Computed values

Cu2Te2O5Br2 (P-4) was studied in r2SCAN+U, where its sizes of spin moments (with spin-orbit coupling, Cu) equals 0.65 μB. Within r2SCAN+rVV10, triclinic C₃₀H₂₈CuN₈O₆S₂ (P-1) is found to have an elastic constant (C24) of 1.1 GPa, an elastic constant (C25) of -0.6 GPa, an elastic constant (C26) of 1.3 GPa, an elastic constant (C34) of 0.5 GPa, an elastic constant (C35) of -1.5 GPa and an elastic constant (C36) of 2.1 GPa. orthorhombic Pd₄La₃Si₄ (Immm) was studied in DFT (r2SCAN), where its phonon energy below which half of the resistivity at 77 K lies equals 11 meV. Within DFT-PBEsol, LaYMnRh2 (Pmmn) (2 + 2 superlattice) is found to have a density of states within about 0.4 eV of the Fermi level of 0.837 states/eV per atom, a spin polarisation near the Fermi level of -25.16 % and a largest spin moment on one atom of 3.420 μB. orthorhombic MoCa₅N₅ (Pbcm) was studied in DFT (r2SCAN), where its energy above hull equals 9 meV/atom, its cohesive energy equals 4.75 eV/atom and its density equals 3.47 g/cm³. Within DFT (LDA), hexagonal Ti₂Hf₃Ge₃ (P6₃/mcm) is found to have a density of states within about 0.4 eV of the Fermi level of 0.579 states/eV per atom. monoclinic PdH₂S₄O₁₄ (P2₁/c) was studied in r2SCAN+rVV10, where its elastic constant (C44) equals 16.5 GPa, its elastic constant (C55) equals 10.2 GPa, its elastic constant (C66) equals 19.1 GPa, its elastic constant (C15) equals 3.5 GPa, its elastic constant (C25) equals 6.3 GPa and its elastic constant (C35) equals -3.8 GPa. Within r2SCAN+rVV10, R-3m As(0001) on Pnma ZrPtGe(001) is found to have a work of separation of 1.33 J/m², a shortest distance across of 2.41 Å and a contact potential of -0.05 eV. Within DFT (r2SCAN), tetragonal ordered SrMg₀.₅Zn₁.₅Sn₂ (P-4m2) is found to have a shear modulus of 27.9 GPa, a Young's modulus of 70.7 GPa, a Poisson ratio of 0.27, a density of 5.75 g/cm³, a hydrostatic bulk modulus of 50.6 GPa and a universal anisotropy index of 0.35. Within r2SCAN with HSE06 band edges, Sb_Sn in rhombohedral Nb₄SnBa₆O₁₈ (R-3m) (at the allowed chemical potentials that minimize its formation energy) is found to have a formation energy with Fermi level at valence band top (charge +1) of -3.26 eV. Within DFT (r2SCAN), ScZr4N4 (C2/m) is found to have a density of 6.46 g/cm³, an energy above competing phases of 22 meV/atom, a cohesive energy of 6.91 eV/atom and a states at Fermi level of 0.40 per eV per atom. Within DFT (r2SCAN), cubic CoP₂ (Pa-3) is found to have a density of 5.06 g/cm³, an energy above competing phases of 253 meV/atom, a cohesive energy of 4.10 eV/atom and a states at Fermi level of 0.96 per eV per atom. As measured, CoP2 (monoclinic, P21/c) has a density of 5.08 g/cm³ (300 K). γ-MoC (wavelength: 1240, thickness: 10) was studied in DFT (r2SCAN), where its yellowness b* equals -5, its chroma C* equals 5, its share of sunlight that a flat surface absorbs equals 52 %, its transmittance of daylight through a film 10 nm thick equals 20 %, its width of the hyperbolic range of photon energy equals 0.02 eV and its contrast of the reflectance between polarisations at 1240 nm equals 14 points. Within RPA+ on r2SCAN's orbitals, Clᵢ diffusion in zinc-blende ZnS (1- charge state) (remark: this method missed its lab check) is found to have a migration barrier (in all three dimensions) of 0.39 eV. Within DFT (r2SCAN), amorphous SiO₂/largely crystalline HfO₂ with a layer of Dy-Li oxide containing 50% Dy and 50% Li (remark: a learned potential made the glass) is found to have a threshold shift of -0.614 V, an added thickness of 1.710 Å and an energy per cation from its crystalline oxide of -0.390 eV. Within r2SCAN+rVV10, rhombohedral USc₃Rb₄Te₈ (R-3m) is found to have an other spins edge below the valence band top of 1.14 eV and an other spins edge above the conduction band bottom of 0.08 eV.